DFT results

## Y$_3$AcCs$_4$Te$_8$ [C2/m]
MACE-MPA-0 (machine-learned potential) results
cell volume: 1339 Å³
number of formula units Z: 2

## Sn$_2$Au$_3$Yb$_2$ [R$\bar{3}$m]
r²SCAN+rVV10 results
cell volume (hexagonal axes): 917.7 Å³
number of formula units Z: 6

## Ag$_2$BaSiTe$_3$Se [Cm]
DFT-PBEsol results
cell volume: 469.4 Å³
number of atoms in the cell: 16

## Ga$_2$Ru [Fddd]
DFT-r2SCAN results
cell volume (Z = 8): 336.2 Å³

## GeSi$_3$ [R$\bar{3}$]
Tersoff (force field) results
cell volume (hexagonal axes): 455.0 Å³
number of formula units Z: 6

## Zn13Ga3 [Amm2]
DFT-r2SCAN results
cell volume (32 atoms): 550.7 Å³
volume per atom: 17.21 Å³

## CaF$_2$ (calcium fluoride) [Fm$\bar{3}$m]
r²SCAN+D3(BJ) results
cell volume (12 atoms): 159.8 Å³

## Ni$_4$Y$_4$I [Immm]
r²SCAN+rVV10 results
cell volume: 380.3 Å³
number of atoms in the cell: 18
volume per atom: 21.13 Å³